{"compound": "CrAsS4", "space_group": "C2/m, No. 12", "system": "C2/m starting geometry (form 1)", "method": "PBEsol+DMFT", "largest lasting moment of a d shell in the paramagnet [μB]": 3.071, "largest instantaneous moment of a d shell [μB]": 3.290}